First-principles data

Q: What does DFT (r2SCAN) give for ZrCu6In6 (Immm)?
A: The field gradient Vzz (Zr) is -2.44 ×10²¹ V/m², the field gradient's asymmetry (Zr) is 0.36, the quadrupole coupling size (Zr) is 10.4 MHz and the highest NQR line (Zr) is 3.04 MHz.

Q: What does r2SCAN+U give for Na4VO4 (sodium vanadium oxide) (P-1, #2)?
A: The field gradient Vzz (V) is -6.14 ×10²¹ V/m², the field gradient's asymmetry (V) is 0.56, the quadrupole coupling size (V) is 7.72 MHz and the highest NQR line (V) is 1.60 MHz.

Task: estimate the DFT (r2SCAN) result for intermetallic CaPtZn (P63/mmc, #194).
Answer: field gradient Vzz (Ca) -1.48 ×10²¹ V/m², field gradient's asymmetry (Ca) 0.00, quadrupole coupling size (Ca) 1.46 MHz, highest NQR line (Ca) 0.313 MHz, field gradient Vzz (Zn) 9.65 ×10²¹ V/m² and field gradient's asymmetry (Zn) 0.00

Task: estimate the DFT (r2SCAN) result for Ta3Si (tantalum silicide) (I-4, #82).
Answer: field gradient Vzz (Si) 2.33 ×10²¹ V/m² and field gradient's asymmetry (Si) 0.23

Q: What does r2SCAN+rVV10 give for Mn2RhTe6 (manganese rhodium telluride) (P-31m, #162)?
A: The field gradient Vzz (Mn) is 1.07 ×10²¹ V/m², the field gradient's asymmetry (Mn) is 0.00, the quadrupole coupling size (Mn) is 8.54 MHz, the highest NQR line (Mn) is 2.56 MHz, the field gradient Vzz (Rh) is 1.30 ×10²¹ V/m² and the field gradient's asymmetry (Rh) is 0.00.

Q: What does DFT (r2SCAN) give for La2FePtN (lanthanum iron platinum nitride) (P4/mmm, #123)?
A: The field gradient Vzz (N) is -0.17 ×10²¹ V/m², the field gradient's asymmetry (N) is 0.00, the quadrupole coupling size (N) is 0.082 MHz and the highest NQR line (N) is 0.062 MHz.

Task: estimate the DFT (r2SCAN) result for Sc2ZnGa3 (Fmmm).
Answer: field gradient Vzz (Zn) 4.88 ×10²¹ V/m², field gradient's asymmetry (Zn) 0.03, quadrupole coupling size (Zn) 14.4 MHz and highest NQR line (Zn) 4.32 MHz

Q: What does r2SCAN+rVV10 give for LiBaInSb2 (lithium barium indium antimonide) (I-4m2, #119)?
A: The field gradient Vzz (Sb) is -24.8 ×10²¹ V/m², the field gradient's asymmetry (Sb) is 0.20, the quadrupole coupling size (Sb) is 325 MHz and the highest NQR line (Sb) is 96.8 MHz.

Q: What does DFT (r2SCAN) give for Sc5Sb2As (Pnma)?
A: The field gradient Vzz (Sb) is -5.17 ×10²¹ V/m², the field gradient's asymmetry (Sb) is 0.77, the quadrupole coupling size (Sb) is 67.8 MHz, the highest NQR line (Sb) is 18.6 MHz, the field gradient Vzz (As) is 4.54 ×10²¹ V/m² and the field gradient's asymmetry (As) is 0.17.

Q: What does DFT (r2SCAN) give for Ba3SrTe2O9 (P-3m1, #164)?
A: The field gradient Vzz (Sr) is -0.67 ×10²¹ V/m², the field gradient's asymmetry (Sr) is 0.00, the quadrupole coupling size (Sr) is 4.93 MHz, the highest NQR line (Sr) is 0.821 MHz, the field gradient Vzz (Te) is -16.5 ×10²¹ V/m² and the field gradient's asymmetry (Te) is 0.00.

Q: What does DFT (r2SCAN) give for Fe2Co3Ge (iron cobalt germanide) (P-3m1, #164)?
A: The field gradient Vzz (Fe) is 0.27 ×10²¹ V/m², the field gradient's asymmetry (Fe) is 0.00, the field gradient Vzz (Ge) is 0.51 ×10²¹ V/m², the field gradient's asymmetry (Ge) is 0.00, the quadrupole coupling size (Ge) is 2.42 MHz and the highest NQR line (Ge) is 0.404 MHz.

Q: What does DFT (r2SCAN) give for C15 CaAl2?
A: The field gradient Vzz (Ca) is 0.00 ×10²¹ V/m², the field gradient Vzz (Al) is 0.75 ×10²¹ V/m², the field gradient's asymmetry (Al) is 0.00, the quadrupole coupling size (Al) is 2.64 MHz and the highest NQR line (Al) is 0.793 MHz.

Q: What does DFT (r2SCAN) give for Rb2PaMoO6 (rubidium protactinium molybdenum oxide) (I4/mmm, #139)?
A: The field gradient Vzz (Rb) is -1.80 ×10²¹ V/m², the field gradient's asymmetry (Rb) is 0.00, the quadrupole coupling size (Rb) is 5.81 MHz, the highest NQR line (Rb) is 2.90 MHz, the field gradient Vzz (Mo) is -4.83 ×10²¹ V/m² and the field gradient's asymmetry (Mo) is 0.00.

Q: What does DFT (r2SCAN) give for La2Ir4GeSb3 (P-4m2)?
A: The field gradient Vzz (La) is 3.17 ×10²¹ V/m², the field gradient's asymmetry (La) is 0.40, the quadrupole coupling size (La) is 15.8 MHz, the highest NQR line (La) is 3.33 MHz, the field gradient Vzz (Ge) is -5.98 ×10²¹ V/m² and the field gradient's asymmetry (Ge) is 0.00.

Q: What does r2SCAN+rVV10 give for La3SeS2 (Immm, #71)?
A: The field gradient Vzz (Se) is -1.78 ×10²¹ V/m², the field gradient's asymmetry (Se) is 0.33, the field gradient Vzz (S) is 0.49 ×10²¹ V/m², the field gradient's asymmetry (S) is 0.14, the quadrupole coupling size (S) is 0.821 MHz and the highest NQR line (S) is 0.412 MHz.

Task: estimate the DFT (r2SCAN) result for Sc4MgFe (F-43m).
Answer: field gradient Vzz (Mg) -0.63 ×10²¹ V/m², field gradient's asymmetry (Mg) 0.00, quadrupole coupling size (Mg) 3.06 MHz, highest NQR line (Mg) 0.917 MHz, field gradient Vzz (Fe) 1.70 ×10²¹ V/m² and field gradient's asymmetry (Fe) 0.00